Calculated properties

wurtzite-kesterite Ag2S4SiZn by DFT-PBEsol → direction-averaged optical dielectric constant 6.815, long-wavelength refractive index n_∞ averaged over polarisation directions 2.611
Rb3LaPu2S6 [C2/m] by r2SCAN+rVV10 → VBM offset between the two spin channels 1.70 eV, E_CBM(opposite spin) − E_CBM 0.77 eV
a-Y0.7Ge0.3O1.65 deposited on GaN by r2SCAN with hybrid band edges (remark: a learned potential made the glass; this method failed a lab check: barrier for electrons) → conduction band offset (CBO, barrier for electrons) 1.395 eV
rhombohedral B2O6PbPu [#148] by r2SCAN shifted to the HSE06 gap → calculated optical absorption onset relative to E_g 0.12 eV, direct-transition absorption onset at α = 10 × 10⁴ cm⁻¹ 3.98 eV, direct absorption coefficient at 589 nm 0.00 per μm, ideal solar cell efficiency for a 0.5 μm thick absorber with direct absorption only 7.1 %
tetragonal ordered Mg0.5Cd0.5Se [#115], v_Mg, Δμ at the growth limit of lowest defect ΔH_f by r2SCAN+rVV10 with HSE06 band edges → formation energy ΔE_f with the Fermi level at the center of the bandgap 1.79 eV
Ag2MnCr2S6 [C2/m], (110) surface, 10.1 Å film by PBEsol+SOC → max. atomic spin moment m_s 3.127 μB, maximum absolute local orbital moment 0.036 μB
triclinic Au2K2S4Sn [#2], Ba_Au, on the 2i (0.47, 0.28, 0.18) site by r2SCAN+rVV10 with HSE06 band edges → number of unpaired electrons in the +1 charge state 0.00, number of unpaired electrons in the 0 charge state 1, number of unpaired electrons in the -1 charge state 0.00
orthorhombic CdSeTe4Zn4 [#44], (010) slab, top layer Te, then Zn and CdSe, from the bulk band edges by r2SCAN+rVV10 → E_vac − E_VBM 5.5 eV
rhombohedral InScSe2 [#160] by r2SCAN+rVV10 → energy above the convex hull 46 meV atom⁻¹, E_coh per atom 4.42 eV atom⁻¹, mass per unit volume 5.26 g/cc
ZrS (001) on CoSi (100) by r2SCAN+rVV10 → work of interfacial separation 1.44 J m⁻², smallest cross-interface atomic separation 2.24 Å, V_CPD -1.30 eV
orthorhombic HfMg14Y [#38] by DFT (r2SCAN) → heat of formation 0.1 eV atom⁻¹
L12 FePd3 [#221] by HISS → density of electronic states g(E) within roughly 0.4 eV on either side of the Fermi level 0.357 states/eV per atom, spin polarization around the Fermi energy -30.45 %, max. atomic spin moment m_s 3.892 μB [measured: ordered moment = 3 μB (Cu3Au (L1_2) type, ordered, for Fe, extrapolated to 0 K, neutron diffraction and magnetization)]